Calculated properties

r²SCAN run on La₅Al (No. 65) finished: Drude plasma energy ħΩ_p = 3.39 eV, rms Fermi velocity ⟨v_F²⟩^(1/2) = 3.55 ×10⁵ m/s, product of resistivity and mean free path = 16.2 ×10⁻¹⁶ Ω m², lowest Drude plasma frequency = 3.24 eV, highest plasma frequency ωp in any direction = 3.61 eV, ρλ product along the best axis = 14.2 ×10⁻¹⁶ Ω m²
r2SCAN+U run on Li2Mn3CrO8 (C2/m) finished: average on-site plus induced spin moment μs per Cr = 3 μB
r2SCAN shifted to the HSE06 gap run on BaCN₂ (No. 166) finished: long-wavelength refractive index = 1.79, electronic dielectric constant = 3.19, RI at 589 nm = 1.82, long-wavelength birefringence = 0.434, birefringence at 589 nm = 0.475, Abbe no. = 30
r2SCAN with HSE06 band edges run on α-Si₃N₄, As substituting for N, 6c site (0.0, 0.69, 0.04), most favorable growth conditions for this defect (remark: further charges may be stable) finished: defect formation energy of the +4 charge state for EF at the valence band edge = 1.87 eV, defect formation energy of the +2 charge state for EF at the valence band edge = 1.99 eV, defect formation energy of the +1 charge state for EF at the valence band edge = 2.87 eV, defect formation energy of the 0 charge state for EF at the valence band edge = 4.22 eV, defect formation energy of the -1 charge state for EF at the valence band edge = 9.66 eV
r2SCAN with HSE06 band edges run on w-BN (P63mc), interstitial N finished: unpaired electron number in the q = +1 state = 2, unpaired electron number in the q = 0 state = 1, unpaired electron number in the q = -1 state = 0.00
r²SCAN run on D1a WNi₄ finished: lightness (L*) = 83, CIELAB a* = -2, color parameter b* = -2, C* = 3
r2SCAN+rVV10 run on BaEuZnS₃ (No. 63) finished: Ba-site Vzz = -3.65 ×10²¹ V/m², (Vxx − Vyy)/Vzz at the Ba site = 0.46, magnitude of the Ba quadrupole coupling constant = 20.8 MHz, highest nuclear quadrupole resonance frequency of barium = 10.8 MHz, Eu-site Vzz = -2.72 ×10²¹ V/m², (Vxx − Vyy)/Vzz at the Eu site = 0.45
r2SCAN+rVV10 run on a-Hf₀.₇₂Al₀.₁₇Zr₀.₁₁O₁.₉₁₅ (remark: a learned potential made the glass) finished: density ρ = 8.329 g/cm³, elastic modulus (E) = 163.073 GPa, average cation coordination = 6.244, mean bond distance = 2.077 Å, formation energy per atom = -3.645 eV atom⁻¹
r2SCAN+rVV10 run on RbKPb₂Sb₂ (No. 156) finished: Rb-site Vzz = -1.92 ×10²¹ V/m², (Vxx − Vyy)/Vzz at the Rb site = 0.00, magnitude of the Rb quadrupole coupling constant = 6.18 MHz, highest nuclear quadrupole resonance frequency of rubidium = 3.09 MHz, K-site Vzz = -0.37 ×10²¹ V/m², (Vxx − Vyy)/Vzz at the K site = 0.00
rev-vdW-DF2 run on HgO (P3221), +2% uniaxial strain along [11-20], other dimensions held finished: total energy per atom referenced to zero strain = 0.709 meV/atom, uniaxial stress σ (positive in tension) = 1.006 GPa
r2SCAN+U+rVV10 run on RbCdFeBr₅ (No. 15) finished: Fe-site Vzz = 18.3 ×10²¹ V/m², (Vxx − Vyy)/Vzz at the Fe site = 0.10
HSE06 + spin-orbit coupling run on Mg3Hg2Se5 (I-4m2), electrons finished: thermopower at 900 K for a doping level of 1e+18 cm⁻³ = -409 μV K⁻¹, thermopower at 900 K for a doping level of 1e+19 cm⁻³ = -220 μV K⁻¹, thermopower at 900 K for a doping level of 1e+20 cm⁻³ = -77 μV K⁻¹
PET-OMAD-S (machine-learned potential) run on ReAlSn (No. 129) finished: V/N = 16.5 A^3/atom
r²SCAN run on CeMg5Ru2 (P42/ncm) finished: partial DOS of Ce 5d states at EF per eV and Ce atom = 0.42, partial DOS of Ce 4f states at EF per eV and Ce atom = 0.26, partial DOS of Ru 4d states at EF per eV and Ru atom = 0.25
r2SCAN+rVV10 run on La₄SeS₅ (No. 71) finished: E_hull = 107 meV/atom, cohesion energy = 5.91 eV atom⁻¹, density ρ = 4.59 g/cm³
r²SCAN run on LuNiPb (No. 189) finished: product of resistivity and electron mean free path along the least favourable axis = 63.8 ×10⁻¹⁶ Ω m²